First-principles data

When the junction between In0.625Al0.375Sb and InSb, strained to InSb (001) is calculated with HSE06 + spin-orbit coupling, the electron barrier from the first layer into the second is -0.379 eV, the hole barrier from the first layer into the second is -0.073 eV, the calculated first layer's gap is 0.528 eV and the calculated second layer's gap is 0.077 eV.

When C10H7N3 (space group P-1) (+1.2% biaxial strain in the (010) plane) is calculated with r2SCAN+D3(BJ), the energy relative to the unstrained cell is 0.202 meV/atom and the mean in-plane stress, positive in tension is 0.305 GPa.

When monoclinic In5GaP2Bi4 (space group C2) is calculated with r²SCAN, the lowest optical phonon at the zone centre (negative if imaginary) is 26.27 cm⁻¹.

We ran HSE06 on B on C's site next to Be on Si's site in 4H-SiC (space group P63mc) (remark: B_C–Be_Si can rearrange into a lower defect) and found that its binding energy (positive if they attract) (B_C(0) + Be_Si(-1) → B_C–Be_Si(-1)) is 1.71 eV, its binding energy (positive if they attract) (B_C(-1) + Be_Si(-1) → B_C–Be_Si(-2)) is 0.23 eV and its binding energy (positive if they attract) (B_C(-1) + Be_Si(-2) → B_C–Be_Si(-3)) is -1.65 eV.

When monoclinic AgSe (space group C2/c) is calculated with r²SCAN, the electrons per atom (filled shells, Ag 4d) is 9.6, the band centre from the Fermi level (filled shells, Ag 4d) is -4.34 eV, the electrons per atom (filled shells, Se 4p) is 4.6 and the band centre from the Fermi level (filled shells, Se 4p) is -3.05 eV.

We ran r2SCAN+rVV10 on orthorhombic CsLiPu2Se4 (space group Cmcm) and found that its mean electron mass is 13.00 electron masses.

When orthorhombic Nb2MnRh3 (space group Cmmm) is calculated with r²SCAN, the net moment is 0.34 μB per atom.

We ran r²SCAN on tetragonal LiLuO2 (space group I4_1/amd) and found that its energy of formation is -3.16 eV per atom.

Experiment gives SnTe (Fm-3m) a C44 of 11.72 GPa (298 K). We ran SCAN on rock-salt SnTe (space group Fm-3m) and found that its elastic constant C33 is 126 GPa, its elastic constant C44 is 18.1 GPa and its elastic constant C66 is 18.1 GPa.

We ran G0W0+BSE on tetragonal CdB2O4 (cadmium metaborate) (space group I4/m) (uniaxially strained by -2.4% along [001]) and found that its binding energy of the lowest direct exciton is 0.723 eV and its refractive index at 589 nm with excitons is 1.788.

When monoclinic Sc6GeS3 (space group P2_1/m) is calculated with r²SCAN, the shear modulus is 45.5 GPa, the Young's modulus is 116 GPa, the Poisson ratio is 0.27, the density is 3.67 g/cm³, the hydrostatic bulk modulus is 84.6 GPa and the universal anisotropy index is 0.58.

When rhombohedral MnTi(SO4)3 (space group R3c) (temperature: 300 K) is calculated with r2SCAN+U, the isochoric heat capacity is 1.92 MJ/(m³ K).

When SNAS (Sr3Al3NbSi2O14) (temperature: 300 K) is calculated with r²SCAN, the median free path (heat carriers) is 14 nm, the median speed (heat carriers) is 2.9 km/s and the median lifetime (heat carriers) is 5.2 ps.

When trigonal ZnMnF6 (space group P-31c) is calculated with r2SCAN+U, the rms displacement at 298 K (Zn, c) is 0.082 Å, the rms displacement at 298 K (Zn, perpendicular to c) is 0.088 Å, the rms displacement at 298 K (Mn, c) is 0.069 Å, the rms displacement at 298 K (Mn, perpendicular to c) is 0.076 Å, the rms displacement at 298 K (F, c) is 0.103 Å and the rms displacement at 298 K (F, perpendicular to c) is 0.103 Å.

When Te38Se32Ge30 glass is calculated with r2SCAN with HSE06's shift (remark: a learned potential made the glass; this method failed a lab check: Tauc gap, between like materials), the calculated Tauc gap is 0.966 eV.

We ran r2SCAN shifted to the HSE06 gap on monoclinic CaIrVO6 (space group C2/c) and found that its calculated onset above band gap is 0.13 eV, its onset of direct absorption at 10 per μm is 2.14 eV, its direct absorption at 589 nm is 4.7 per μm and its efficiency of an ideal solar cell 0.5 μm thick by direct absorption is 20.0 %.

When orthorhombic BiScO3 (bismuth scandium oxide) (space group Pcca) is calculated with r²SCAN, the electron mass (along a) is 0.45 m_e, the electron mass (along b) is 0.45 m_e and the electron mass (along c) is 0.48 m_e.

When hexagonal Zr6CrSi2 (space group P-62m) is calculated with r²SCAN, the states at the Fermi level per eV per atom of its element (Zr 4d) is 0.89, the states at the Fermi level per eV per atom of its element (Cr 3d) is 0.52 and the states at the Fermi level per eV per atom of its element (Si 3p) is 0.18.

When Mn3In2Br8 (space group C2/m) is calculated with r2SCAN+U+rVV10 shifted to the HSE06 gap, the refractive index at 589 nm (along b) is 2.07, the refractive index at 589 nm (at 5° from c) is 2.09 and the refractive index at 589 nm (nearly perpendicular to the bc plane) is 2.17.

When monoclinic NiV2O6 (nickel(II) metavanadate) (space group C2/c) (temperature: 600 K) is calculated with r2SCAN+U, the lattice thermal conductivity is 1.9 W/(m K), the isotopically pure lattice thermal conductivity is 1.9 W/(m K), the lattice thermal conductivity in 100 nm grains is 1.8 W/(m K), the lattice thermal diffusivity is 0.67 mm²/s, the isochoric heat capacity is 2.85 MJ/(m³ K) and the heat capacity weighted anharmonic linewidth percent of frequency is 6.8.

When monoclinic NiAl2O4 (nickel(II) aluminate) (space group Cm) is calculated with r2SCAN+U, the elastic constant (C11) is 384 GPa, the elastic constant (C12) is 138 GPa, the elastic constant (C13) is 144 GPa, the elastic constant (C22) is 402 GPa, the elastic constant (C23) is 121 GPa and the elastic constant (C33) is 399 GPa.

When Eu2CoAl4Ge2 (space group I4/mmm) is calculated with r²SCAN, the quadrupole coupling size (Co) is 4.32 MHz, the highest NQR line (Co) is 0.926 MHz, the field gradient Vzz (Al) is 3.32 ×10²¹ V/m², the field gradient's asymmetry (Al) is 0.67, the quadrupole coupling size (Al) is 11.8 MHz and the highest NQR line (Al) is 3.29 MHz.

We ran N12 on rhombohedral Cs4CrGeBr12 (space group R-3m) and found that its net moment is 0.12 μB per atom.

We ran r²SCAN on tetragonal Al2IrO6 (space group P4_2/mnm) and found that its mass that the first step gives off as O2 is 2.3 %.

We ran r2SCAN with hybrid band edges on a SiO0.8N0.8/InGaP2 gate stack (remark: a learned potential made the glass; this method failed its lab check) and found that its electron barrier is 2.979 eV and its hole barrier is 1.707 eV.

We ran r²SCAN on MnInHfS3 (space group Cmcm) and found that its rms displacement along one axis at 0 K (Mn) is 0.052 Å, its rms displacement along one axis at 0 K (In) is 0.057 Å, its rms displacement along one axis at 0 K (Hf) is 0.035 Å and its rms displacement along one axis at 0 K (S) is 0.051 Å.

We ran an optimally tuned hybrid (PBE-based, with a spin-orbit correction) on HfO2 (space group P42/nmc) and found that its calculated excess of the least direct gap over the band gap, by the optimally tuned hybrid is 0.07 eV.

When cubic Fr2NaGdBr6 (space group Fm-3m) is calculated with r2SCAN+rVV10, the magnetisation is 0.23 T.

When a random alloy of Ti0.75V2.25B4 (space group Immm) is calculated with r²SCAN, the mixing energy is -4.7 meV/atom, the interaction parameter is -0.059 eV per shared site, the density is 5.28 g/cm³ and the volume above Vegard's law is -0.3 %.

We ran HSE06 on monoclinic GeSeS (space group P2_1/c) and found that its calculated band gap is 2.47 eV.

We ran r2SCAN shifted to the HSE06 gap on hexagonal BaGa2O4 (barium gallate) (space group P6_3) and found that its refractive index at long wavelengths is 1.76, its electronic permittivity is 3.08, its refractive index at 589 nm is 1.78, its birefringence at long wavelengths is 0.027, its birefringence at 589 nm is 0.029 and its Abbe number is 42.

We ran r²SCAN on triclinic Rb2Pb4O7 (space group P-1) and found that its electrons per atom (filled shells, Rb 4p) is 6.0, its band centre from the valence band top (filled shells, Rb 4p) is -9.85 eV, its electrons per atom (filled shells, Pb 6s) is 1.3, its band centre from the valence band top (filled shells, Pb 6s) is -6.52 eV, its electrons per atom (filled shells, Pb 6p) is 1.1 and its band centre from the valence band top (filled shells, Pb 6p) is -2.81 eV.